[r²SCAN] Cr5Si3 (I4/mcm), (101) surface: WF = 4.40 eV